DFT results

Within PET-OMAD-S (machine-learned potential), KBeP [#194] is found to have a lowest zone-center optical phonon frequency (negative if imaginary) of 93.18 1/cm, a κ_l,avg (300 K) of 12.69 W/(m·K), a basal-plane (⊥ c) lattice thermal conductivity at room temperature of 17.00 W/(m·K), a c-axis phonon thermal conductivity κ_ph at room temperature of 4.058 W/(m·K) and an average lattice thermal conductivity of the isotopically pure crystal at room temperature of 12.77 W/(m·K). Cl_S in distorted perovskite SrHfS3 (Wyckoff position 4c at (0.48, 0.25, 0.59)) was studied in hybrid DFT (HSE06), where its (0/+) thermodynamic transition level above the valence band edge equals 2.32 eV and its (0/+) thermodynamic transition level below the conduction band edge equals 0.00 eV. Ti4NbB6 [#65] was studied in DFT (r2SCAN), where its unscreened free-electron (Drude) plasma energy equals 3.74 eV, its smallest principal Drude plasma energy ħω_p equals 2.66 eV, its energy of the lowest-lying plasmon equals 21.62 eV, its fraction of incident sunlight absorbed by an opaque specimen equals 46 %, its luminous transmittance T_lum for a 10 nm thin film equals 24 % and its hyperbolic bandwidth equals 0.00 eV. Holes in the valence band of Sr6TeSe2S3 [#12] was studied in HSE06+SOC, where its (S²σ/τ)_max at room temperature equals 4.5 ×10¹⁰ W/(m K² s), its (S²σ/τ)_max at T = 600 K equals 10 ×10¹⁰ W/(m K² s) and its (S²σ/τ)_max at T = 900 K equals 15 ×10¹⁰ W/(m K² s). Within DFT (r2SCAN), BaNi2Ga9 [#191] is found to have a ⟨q_Bader⟩(Ba) of 1.24 e, a ⟨q_Bader⟩(Ni) of -0.64 e and a ⟨q_Bader⟩(Ga) of 0.00 e. Within DFT (r2SCAN), Zr2Nb4Fe7(20-25) surface [#166] is found to have a γ_surf of 2.49 J m-2. Within DFT (r2SCAN), YMg3Zn8 [#156] is found to have a colour parameter L* of 87, an a* value of 0.00, a b* of 0.00 and a CIELAB chroma of 0.00. Within r²SCAN+U, MoF4 [#43] is found to have a theoretical density of 4.03 g/cc and a decomposition energy (negative if stable) of 24 meV per atom.